{"formula": "In4GaN5", "sg": "I4/m, no. 87", "case": "uniaxial ε_[100] = +1.6%, ε⊥ = 0", "xc": "DFT-PBEsol", "energy relative to the unstrained structure [meV atom⁻¹]": 2.648, "uniaxial normal stress (compression negative) [GPa]": 4.567}
{"formula": "SrCu2O2", "sg": "I41/amd, no. 141", "case": "+2% uniaxial deformation along [001]", "xc": "DFT-PBEsol", "energy relative to the unstrained structure [meV atom⁻¹]": 2.411, "uniaxial normal stress (compression negative) [GPa]": 2.681}